{"formula": "Mn2CuAl3", "sg": "#65", "xc": "r2SCAN meta-GGA", "ΔHf [eV per atom]": -0.29}
{"formula": "Ca6Pd2AuN", "sg": "#14", "xc": "r2SCAN meta-GGA", "plasma frequency [eV]": 2.17, "r.m.s. Fermi speed [×10⁵ m/s]": 3.20, "λ × ρ0 [×10⁻¹⁶ Ω m²]": 36.2, "ħω_p,min [eV]": 2.04, "ωp,max [eV]": 2.28, "resistivity scaling figure of merit ρλ for the best axis [×10⁻¹⁶ Ω m²]": 33.1}
{"formula": "I-42d CuInSe2(110) on R-3m KErTe2(10-11)", "xc": "r²SCAN+rVV10", "work of separation (WoS) [J/m²]": 0.39, "shortest nearest-neighbour distance across the interface [angstrom]": 2.57, "interface dipole barrier [eV]": 1.16}
{"formula": "BaGa2Ge2(100)", "sg": "#139", "case": "8.9 Å thick film", "xc": "HSE06 hybrid DFT", "calculated bandgap energy [eV]": 0.00}
{"formula": "Pt3Mg", "sg": "#65", "xc": "PET-OMat-S (machine-learned potential)", "K0 [GPa]": 178}
{"formula": "PbCd2HgSe4", "sg": "#40", "xc": "HSE06 hybrid DFT", "ΔHf [eV per atom]": -0.53}
{"formula": "NbNi2S3", "sg": "#11", "xc": "r²SCAN+rVV10", "R at λ = 450 nm [%]": 39, "R at λ = 550 nm [%]": 39, "R at λ = 633 nm [%]": 38, "R at λ = 650 nm [%]": 38}
{"formula": "IrZnIn4", "sg": "I4/mcm", "xc": "r2SCAN meta-GGA", "plasma frequency [eV]": 4.16, "r.m.s. Fermi speed [×10⁵ m/s]": 5.79, "λ × ρ0 [×10⁻¹⁶ Ω m²]": 17.5, "ħω_p,min [eV]": 4.00, "ωp,max [eV]": 4.47, "resistivity scaling figure of merit ρλ for the best axis [×10⁻¹⁶ Ω m²]": 15.0}
{"formula": "Rb3NaCu2P2", "sg": "#6", "xc": "r²SCAN+rVV10", "hole effective mass mh* at 4° from the (001) normal [m_e]": 2.6, "b-axis hole mass mh,b [m_e]": 2.7, "hole effective mass mh* at 4° from [100] [m_e]": 9.4}
{"formula": "Sc4Pd3Ga16", "sg": "#123", "xc": "r2SCAN meta-GGA", "plasma frequency [eV]": 3.53, "r.m.s. Fermi speed [×10⁵ m/s]": 6.02, "λ × ρ0 [×10⁻¹⁶ Ω m²]": 25.0, "ħω_p,min [eV]": 2.63, "ωp,max [eV]": 3.91, "resistivity scaling figure of merit ρλ for the best axis [×10⁻¹⁶ Ω m²]": 20.7}
{"formula": "SrCu3Ag2", "sg": "#191", "xc": "r2SCAN meta-GGA", "mean net atomic charge of Sr from Bader analysis [e]": 1.39, "mean net atomic charge of Cu from Bader analysis [e]": -0.18, "mean net atomic charge of Ag from Bader analysis [e]": -0.43}
{"formula": "SrMn3(PO4)3(011)", "sg": "#74", "case": "terminated by a half layer of MnO4 over 2 Mn", "xc": "r²SCAN+U", "atom-projected moment m of the Mn atoms closest to the surface [μB]": 3.95}